Computed values

| crystal | symmetry | case | theory | remark | result |
|---|---|---|---|---|---|
| Ag2AuAlF6 | C2/m | holes | HSE06 + SOC | - | S at carrier concentration 1e+18 cm⁻³ and T = 300 K 776 μV/K; S at carrier concentration 1e+19 cm⁻³ and T = 300 K 577 μV/K; S at carrier concentration 1e+20 cm⁻³ and T = 300 K 380 μV/K; S at carrier concentration 1e+21 cm⁻³ and T = 300 K 190 μV/K |
| LiSr3TaO6 | R-3c | holes | r2SCAN + SOC | - | S at carrier concentration 1e+18 cm⁻³ and T = 300 K 729 μV/K; S at carrier concentration 1e+19 cm⁻³ and T = 300 K 531 μV/K; S at carrier concentration 1e+20 cm⁻³ and T = 300 K 334 μV/K; S at carrier concentration 1e+21 cm⁻³ and T = 300 K 148 μV/K |
| tetragonal Al3 Cu1 P2 Se2 | P4̄m2, No. 115 | conduction electrons | r2SCAN + SOC | The undoped crystal's own electrons and holes change the coefficient by 10 μV/K or more up to 10¹⁸ per cm³ at 900 K, and the second set's often at heavier doping and lower temperature too. Those values hang on the gap, and on giving electrons and holes the same relaxation time. r2SCAN usually makes a gap too narrow. HSE06 gives these bands a gap of 1.87 eV | S at carrier concentration 1e+18 cm⁻³ and T = 300 K -475 μV/K; S at carrier concentration 1e+19 cm⁻³ and T = 300 K -280 μV/K; S at carrier concentration 1e+20 cm⁻³ and T = 300 K -112 μV/K; S at carrier concentration 1e+21 cm⁻³ and T = 300 K -29 μV/K |
| orthorhombic Hg1 Se2 Zn1 | Pna2₁, No. 33 | conduction electrons | HSE06 + SOC | - | S at carrier concentration 1e+18 cm⁻³ and T = 300 K -181 μV/K; S at carrier concentration 1e+19 cm⁻³ and T = 300 K -60 μV/K |
| rhombohedral cadmium(II) oxide | R3m, No. 160 | conduction electrons | HSE06 + SOC | - | S at carrier concentration 1e+18 cm⁻³ and T = 300 K -262 μV/K; S at carrier concentration 1e+19 cm⁻³ and T = 300 K -100 μV/K; S at carrier concentration 1e+20 cm⁻³ and T = 300 K -28 μV/K |
| tetragonal Hg1 Mg1 Se4 Zn2 | I4̄2m, No. 121 | conduction electrons | HSE06 + SOC | - | S at carrier concentration 1e+18 cm⁻³ and T = 300 K -248 μV/K; S at carrier concentration 1e+19 cm⁻³ and T = 300 K -90 μV/K; S at carrier concentration 1e+20 cm⁻³ and T = 300 K -24 μV/K |
| hexagonal lanthanum trifluoride | P6₃/mmc, No. 194 | holes | HSE06 + SOC | - | S at carrier concentration 1e+18 cm⁻³ and T = 300 K 610 μV/K; S at carrier concentration 1e+19 cm⁻³ and T = 300 K 412 μV/K; S at carrier concentration 1e+20 cm⁻³ and T = 300 K 222 μV/K; S at carrier concentration 1e+21 cm⁻³ and T = 300 K 78 μV/K |
| beta-lithium aluminide | - | holes | r2SCAN + SOC | The undoped crystal's own electrons and holes change the coefficient by 10 μV/K or more up to 10²⁰ per cm³ at 300 K, up to 10²¹ at 600 K and up to 10²¹ at 900 K, and the second set's often at heavier doping and lower temperature too. Those values, of which some even have their sign reversed, hang on the overlap, and on giving electrons and holes the same relaxation time. r2SCAN can close a real gap. HSE06 gives these bands no gap | S at carrier concentration 1e+18 cm⁻³ and T = 300 K -17 μV/K; S at carrier concentration 1e+19 cm⁻³ and T = 300 K -17 μV/K; S at carrier concentration 1e+20 cm⁻³ and T = 300 K -15 μV/K; S at carrier concentration 1e+21 cm⁻³ and T = 300 K 14 μV/K |
| monoclinic Pb6 Se5 | C2/m, No. 12 | conduction electrons | HSE06 + SOC | - | S at carrier concentration 1e+18 cm⁻³ and T = 300 K -15 μV/K; S at carrier concentration 1e+19 cm⁻³ and T = 300 K -16 μV/K; S at carrier concentration 1e+20 cm⁻³ and T = 300 K -25 μV/K; S at carrier concentration 1e+21 cm⁻³ and T = 300 K -33 μV/K |
| LiZnN | F-43m | holes | HSE06 + SOC | - | S at carrier concentration 1e+18 cm⁻³ and T = 300 K 610 μV/K; S at carrier concentration 1e+19 cm⁻³ and T = 300 K 412 μV/K; S at carrier concentration 1e+20 cm⁻³ and T = 300 K 220 μV/K; S at carrier concentration 1e+21 cm⁻³ and T = 300 K 71 μV/K |
| Ag2SeF6 | C2/m | holes | HSE06 + SOC | - | S at carrier concentration 1e+18 cm⁻³ and T = 300 K 588 μV/K; S at carrier concentration 1e+19 cm⁻³ and T = 300 K 391 μV/K; S at carrier concentration 1e+20 cm⁻³ and T = 300 K 202 μV/K; S at carrier concentration 1e+21 cm⁻³ and T = 300 K 65 μV/K |
| Nb3S5 | P1 | holes | r2SCAN + SOC | The undoped crystal's own electrons and holes change the coefficient by 10 μV/K or more up to 10²⁰ per cm³ at 300 K, up to 10²⁰ at 600 K and up to 10²¹ at 900 K, and the second set's often at heavier doping and lower temperature too. Those values hang on the overlap, and on giving electrons and holes the same relaxation time. r2SCAN can close a real gap. HSE06 gives these bands no gap | S at carrier concentration 1e+18 cm⁻³ and T = 300 K 6 μV/K; S at carrier concentration 1e+19 cm⁻³ and T = 300 K 13 μV/K; S at carrier concentration 1e+20 cm⁻³ and T = 300 K 64 μV/K; S at carrier concentration 1e+21 cm⁻³ and T = 300 K 30 μV/K |
| rhombohedral Cr1 La6 O12 | R3̄, No. 148 | holes | r2SCAN + SOC | The undoped crystal's own electrons and holes change the coefficient by 10 μV/K or more up to 10¹⁹ per cm³ at 900 K, and the second set's often at heavier doping and lower temperature too. Those values hang on the gap, and on giving electrons and holes the same relaxation time. r2SCAN usually makes a gap too narrow. HSE06 gives these bands a gap of 2.03 eV; The holes are so heavy that they may hop rather than move in bands, which the calculation assumes | S at carrier concentration 1e+18 cm⁻³ and T = 300 K 766 μV/K; S at carrier concentration 1e+19 cm⁻³ and T = 300 K 568 μV/K; S at carrier concentration 1e+20 cm⁻³ and T = 300 K 370 μV/K; S at carrier concentration 1e+21 cm⁻³ and T = 300 K 179 μV/K |
| zincospiroffite (Zn₂Te₃O₈) | - | conduction electrons | HSE06 + SOC | - | S at carrier concentration 1e+18 cm⁻³ and T = 300 K -665 μV/K; S at carrier concentration 1e+19 cm⁻³ and T = 300 K -467 μV/K; S at carrier concentration 1e+20 cm⁻³ and T = 300 K -270 μV/K; S at carrier concentration 1e+21 cm⁻³ and T = 300 K -83 μV/K |
| CaSnTeO6 | P-31c | electrons | HSE06 + SOC | - | S at carrier concentration 1e+18 cm⁻³ and T = 300 K -383 μV/K; S at carrier concentration 1e+19 cm⁻³ and T = 300 K -194 μV/K; S at carrier concentration 1e+20 cm⁻³ and T = 300 K -59 μV/K |
| tetragonal Ag6 O8 S1 Si1 | I4₁/amd, No. 141 | conduction electrons | r2SCAN + SOC | The undoped crystal's own electrons and holes change the coefficient by 10 μV/K or more up to 10¹⁹ per cm³ at 300 K, up to 10²⁰ at 600 K and up to 10²⁰ at 900 K, and the second set's often at heavier doping and lower temperature too. Those values hang on the gap, and on giving electrons and holes the same relaxation time. r2SCAN usually makes a gap too narrow. HSE06 gives these bands a gap of 0.90 eV | S at carrier concentration 1e+18 cm⁻³ and T = 300 K -112 μV/K; S at carrier concentration 1e+19 cm⁻³ and T = 300 K -207 μV/K; S at carrier concentration 1e+20 cm⁻³ and T = 300 K -89 μV/K |
| BaNiN3 | C2/m | holes | r2SCAN + SOC | The undoped crystal's own electrons and holes change the coefficient by 10 μV/K or more up to 10¹⁹ per cm³ at 600 K and up to 10²⁰ at 900 K, and the second set's often at heavier doping and lower temperature too. Those values, of which some even have their sign reversed, hang on the gap, and on giving electrons and holes the same relaxation time. r2SCAN usually makes a gap too narrow. HSE06 gives these bands a gap of 1.66 eV; The holes are so heavy that they may hop rather than move in bands, which the calculation assumes | S at carrier concentration 1e+18 cm⁻³ and T = 300 K 787 μV/K; S at carrier concentration 1e+19 cm⁻³ and T = 300 K 588 μV/K; S at carrier concentration 1e+20 cm⁻³ and T = 300 K 389 μV/K; S at carrier concentration 1e+21 cm⁻³ and T = 300 K 186 μV/K |
| LiCdBO3 | P-1 | holes | r2SCAN + SOC | - | S at carrier concentration 1e+18 cm⁻³ and T = 300 K 770 μV/K; S at carrier concentration 1e+19 cm⁻³ and T = 300 K 571 μV/K; S at carrier concentration 1e+20 cm⁻³ and T = 300 K 375 μV/K; S at carrier concentration 1e+21 cm⁻³ and T = 300 K 187 μV/K |
| rhombohedral Ru3 Sn2 Ta2 | R3m, No. 160 | holes | r2SCAN + SOC | The undoped crystal's own electrons and holes change the coefficient by 10 μV/K or more up to 10¹⁹ per cm³ at 600 K and up to 10¹⁹ at 900 K, and the second set's often at heavier doping and lower temperature too. Those values hang on the gap, and on giving electrons and holes the same relaxation time. HSE06 gives these bands a gap of 0.84 eV | S at carrier concentration 1e+18 cm⁻³ and T = 300 K 511 μV/K; S at carrier concentration 1e+19 cm⁻³ and T = 300 K 322 μV/K; S at carrier concentration 1e+20 cm⁻³ and T = 300 K 171 μV/K; S at carrier concentration 1e+21 cm⁻³ and T = 300 K 51 μV/K |
| tetragonal Na1 P1 Zn1 | P4/nmm, No. 129 | holes | r2SCAN + SOC | The undoped crystal's own electrons and holes change the coefficient by 10 μV/K or more up to 10¹⁸ per cm³ at 900 K, and the second set's often at heavier doping and lower temperature too. Those values hang on the gap, and on giving electrons and holes the same relaxation time. r2SCAN usually makes a gap too narrow. HSE06 gives these bands a gap of 1.75 eV | S at carrier concentration 1e+18 cm⁻³ and T = 300 K 584 μV/K; S at carrier concentration 1e+19 cm⁻³ and T = 300 K 387 μV/K; S at carrier concentration 1e+20 cm⁻³ and T = 300 K 200 μV/K; S at carrier concentration 1e+21 cm⁻³ and T = 300 K 67 μV/K |
| monoclinic Ag2 B2 S1 Se3 | C2, No. 5 | holes | r2SCAN + SOC | - | S at carrier concentration 1e+18 cm⁻³ and T = 300 K 618 μV/K; S at carrier concentration 1e+19 cm⁻³ and T = 300 K 423 μV/K; S at carrier concentration 1e+20 cm⁻³ and T = 300 K 243 μV/K; S at carrier concentration 1e+21 cm⁻³ and T = 300 K 104 μV/K |
| orthorhombic Cd2 O1 S1 | Cmc2₁, No. 36 | conduction electrons | HSE06 + SOC | - | S at carrier concentration 1e+18 cm⁻³ and T = 300 K -255 μV/K; S at carrier concentration 1e+19 cm⁻³ and T = 300 K -95 μV/K; S at carrier concentration 1e+20 cm⁻³ and T = 300 K -26 μV/K |
| rhombohedral La1 O12 Sr3 Ta3 | R3m, No. 160 | holes | HSE06 + SOC | - | S at carrier concentration 1e+18 cm⁻³ and T = 300 K 645 μV/K; S at carrier concentration 1e+19 cm⁻³ and T = 300 K 448 μV/K; S at carrier concentration 1e+20 cm⁻³ and T = 300 K 265 μV/K; S at carrier concentration 1e+21 cm⁻³ and T = 300 K 125 μV/K |
| orthorhombic Bi1 Lu1 O3 | Pnma, No. 62 | holes | HSE06 + SOC | - | S at carrier concentration 1e+18 cm⁻³ and T = 300 K 570 μV/K; S at carrier concentration 1e+19 cm⁻³ and T = 300 K 374 μV/K; S at carrier concentration 1e+20 cm⁻³ and T = 300 K 188 μV/K; S at carrier concentration 1e+21 cm⁻³ and T = 300 K 69 μV/K |